- triclinic BeMgNaScSe5Zn (space group P1): r2SCAN unit cell volume 858.0 Å³, number of atoms in the cell 40, volume per atom 21.45 Å³
- cubic CuLi2Sb (space group F-43m): LDA unit cell volume 238.0 Å³, number of atoms in the cell 16
- triclinic HfN6Ti5 (space group P-1): MACE-MPA-0 (machine-learned potential) unit cell volume (12 atoms) 119.7 Å³, volume per atom 9.973 Å³
- WMo4C3 (space group I4/mcm): PBEsol unit cell volume 364.9 Å³, number of atoms in the cell 32
- KGaGe4Se10 (space group I-4): r2SCAN+rVV10 unit cell volume (Z = 2) 1119 Å³, volume per atom 34.97 Å³
- orthorhombic MoNbReSe8W (space group Pmm2): HSE06+D3(BJ) unit cell volume (Z = 1) 225.0 Å³
- rhombohedral Cs4P2Zn (space group R-3m): HSE06 unit cell volume (hexagonal axes) 917.3 Å³, number of atoms in the cell 21
- cubic Ca4SeTe3 (space group Pm-3m): PET-MAD-S 1.6 (machine-learned potential) unit cell volume 248.2 Å³, number of formula units Z 1
- CuAu-I-type IrMn: r2SCAN unit cell volume 27.10 Å³, number of formula units Z 1
- tetragonal ordered Si0.125Ge0.875 (space group P-4m2): HSE06 unit cell volume 180.4 Å³, number of atoms in the cell 8
- orthorhombic CaPbS4Sn2 (space group Imma): MACE-MPA-0 (machine-learned potential) unit cell volume 820.1 Å³, number of atoms in the cell 32, volume per atom 25.63 Å³
- orthorhombic GeOSe2Sr (space group P212121): HSE06+D3 unit cell volume (20 atoms) 464.8 Å³
- cubic Mn3Ga (space group Fm-3m): PBEsol unit cell volume 187.6 Å³, number of atoms in the cell 16, volume per atom 11.73 Å³
- monoclinic La7LuN16O8Ta8 (space group Cm): HSE06 unit cell volume (Z = 2) 1043 Å³
- HfAu (space group Cmcm): r2SCAN unit cell volume 158.5 Å³, number of atoms in the cell 8, volume per atom 19.81 Å³
- orthorhombic Al2GaP3 (space group Amm2): r2SCAN unit cell volume (24 atoms) 506.4 Å³
- trigonal Mg2PbS3 (space group P-3m1): PBEsol unit cell volume 120.6 Å³, number of formula units Z 1, volume per atom 20.09 Å³
- tetragonal AuNiSn (space group I4/mmm): LDA unit cell volume (Z = 4) 198.7 Å³
- orthorhombic Ba3Ge2In2 (space group Immm): r2SCAN unit cell volume (Z = 2) 485.2 Å³
- orthorhombic AuBa2Cu (space group Amm2): PBEsol unit cell volume 250.9 Å³, number of atoms in the cell 8
- C12H20O4 (space group P21): r2SCAN+rVV10 unit cell volume (Z = 2) 537.1 Å³
- TiTaRu2 (space group Fm-3m): r2SCAN unit cell volume 242.5 Å³, number of formula units Z 4
- tetragonal As3Mn7 (space group P4/nmm): r2SCAN+rVV10 unit cell volume 598.0 Å³, number of formula units Z 4
- cubic O5V2 (space group I213): r2SCAN+U unit cell volume (28 atoms) 787.1 Å³